Calculated properties

With r2SCAN+rVV10, we obtain for a-Sb-Te-S-Se (22 at.% Te, 18 at.% S and 7 at.% Se, balance Sb) (remark: a learned potential made the glass; this method failed its lab check; its conductivities tend to be low) a harmonic (Allen-Feldman) thermal conductivity at 100 K of 0.151 W m⁻¹ K⁻¹, a harmonic (Allen-Feldman) thermal conductivity at 150 K of 0.159 W m⁻¹ K⁻¹, a harmonic (Allen-Feldman) thermal conductivity at 200 K of 0.162 W m⁻¹ K⁻¹, a harmonic (Allen-Feldman) thermal conductivity at 250 K of 0.163 W m⁻¹ K⁻¹, a harmonic (Allen-Feldman) thermal conductivity at 400 K of 0.165 W m⁻¹ K⁻¹ and a harmonic (Allen-Feldman) thermal conductivity at 500 K of 0.165 W m⁻¹ K⁻¹.
With r²SCAN, we obtain for the (101) facet of VPd₅Cu₄ in P4/mmm (t_film = 11.8 Å) an E_surf of 1.96 J m⁻².
With r2SCAN+rVV10 shifted to the HSE06 gap, we obtain for C₁₂H₁₅Br₃ in P1̄ a lowest photon energy with direct absorption coefficient α_dir ≥ 1 μm⁻¹ of 4.17 eV, a theoretical absorption threshold measured from the band-gap energy of 0.15 eV, a lowest photon energy with direct absorption coefficient α_dir ≥ 10 μm⁻¹ of 4.31 eV, a direct absorption coefficient at 589 nm of 0.00 per μm and a theoretical maximum power conversion efficiency of a 0.5 μm thick solar cell from direct absorption of 0.0 %.
Calculations on Pd3CdH in Pm-3m with r²SCAN yield a Re(ε) at 633 nm of -0.94 and an imaginary relative permittivity (2nk) at 633 nm of 18.
Calculations on YLu₅Ru₄Ni₂ in I4/mmm (pressure: 1.5 GPa) with HSE yield a theoretical energy band gap of 0.00 eV.
With r2SCAN+U, we obtain for MnCr₂F₈ in I4̄2m a zz component of the Mn electric-field-gradient tensor in its principal axis system of 2.88 ×10²¹ V/m², an asymmetry parameter η of the Mn EFG tensor of 0.00, an absolute value of eQV_zz/h at the manganese nucleus of 23.0 MHz, a highest Mn NQR frequency of 6.90 MHz, a zz component of the Cr electric-field-gradient tensor in its principal axis system of 1.45 ×10²¹ V/m² and an asymmetry parameter η of the Cr EFG tensor of 0.53.
Calculations on Li2CoSiO4 in Pna21 (at 300 K) with r2SCAN+U yield a 50% thermal conductivity accumulation frequency at 100 nm grain size of 87 cm⁻¹ and a 90% thermal conductivity accumulation frequency at 100 nm grain size of 174 cm⁻¹.
Calculations on Ba3NiGe2O8 in P-3m1 with r2SCAN+U yield a normalized volume derivative of the magnetic moment, (V/M)(dM/dV) of -0.01 and a K of 97.5 GPa.
With r2SCAN+DMFT at 600 K with a fixed double counting, we obtain for FeCo₃B₄ in Pm a DMFT magnetic-ion character of the band-edge states (lesser of the two edge values, 0 if there is no gap or a broad band defines it) of 0.00 %.
Calculations on a sheet of Ga6Te3SeS2 in Cm (2 layers) with PET-OMat-S+D3(BJ) (machine-learned potential) yield a cleavage energy of 0.27 J m⁻².
With PBEsol+D3(BJ), we obtain for Mg2Al2Se5 in P-3m1 (remark: without LO-TO splitting) a top zone-centre optical mode of 480 cm⁻¹.
With r2SCAN+D3(BJ), we obtain for Ba₂AlO₃Cl in P4/nmm a theoretical energy band gap of 3.54 eV.